{"formula": "Ag3Br2Cl2", "sg": "P-1", "xc": "r2SCAN+rVV10", "states at the Fermi level [per eV per atom]": 0.28}
{"formula": "calcium palladium oxide (CaPd2O4)", "sg": "I41/a", "xc": "r2SCAN", "states at the Fermi level [per eV per atom]": 0.52}
{"formula": "Sr5Zn2Ga5", "sg": "C2/m", "xc": "r2SCAN", "states at the Fermi level [per eV per atom]": 0.62}
{"formula": "lanthanum palladium silver germanide (LaPdAgGe2)", "sg": "I-4m2", "xc": "r2SCAN", "states at the Fermi level [per eV per atom]": 0.36}
{"formula": "cerium palladium germanide (CePdGe)", "sg": "Pnma", "xc": "r2SCAN", "states at the Fermi level [per eV per atom]": 0.72}
{"formula": "palladium indium antimonide (PdIn6Sb2)", "sg": "P-62m", "xc": "r2SCAN+rVV10", "states at the Fermi level [per eV per atom]": 0.36}
{"formula": "Ca-Ga-Al compound CaGaAl", "sg": "P4/nmm", "xc": "r2SCAN", "states at the Fermi level [per eV per atom]": 0.26}
{"formula": "Ni-Rh-Cu compound Ni3Rh2Cu", "sg": "Fddd", "xc": "r2SCAN", "states at the Fermi level [per eV per atom]": 0.88}
{"formula": "hafnium antimonide (Hf5Sb)", "sg": "C2/m", "xc": "r2SCAN", "states at the Fermi level [per eV per atom]": 0.75}
{"formula": "Tl2SbSe3", "sg": "C2/m", "xc": "r2SCAN+rVV10", "states at the Fermi level [per eV per atom]": 0.030}
{"formula": "Ti6RuBi2", "sg": "P-62m", "xc": "r2SCAN", "states at the Fermi level [per eV per atom]": 0.71}
{"formula": "Nb-Ga-Sn compound Nb12Ga3Sn", "sg": "Pmmm", "xc": "r2SCAN", "states at the Fermi level [per eV per atom]": 1.34}
{"formula": "silver tungsten telluride (AgW6Te6)", "sg": "C2/m", "xc": "r2SCAN+rVV10", "states at the Fermi level [per eV per atom]": 0.24}
{"formula": "LiGd2RhO6", "sg": "P21/c", "xc": "r2SCAN", "states at the Fermi level [per eV per atom]": 0.19}
{"formula": "Ca4Zn2Ga", "sg": "R-3m", "xc": "r2SCAN", "states at the Fermi level [per eV per atom]": 0.66}
{"formula": "calcium silicide (Ca5Si4)", "sg": "C2/m", "xc": "r2SCAN", "states at the Fermi level [per eV per atom]": 0.34}